Within DFT (r2SCAN), ZrAgB [P-3m1] is found to have an optical dielectric constant (real part, 633 nm) of -8.2 and a dielectric loss factor ε″ at 633 nm wavelength of 16.